Within r2SCAN, RuV5 (space group Cmmm) ((100) biaxial strain, ε = -1.5%) is found to have a lowest zone-centre optic mode frequency (negative when imaginary) of 215.5 cm^-1.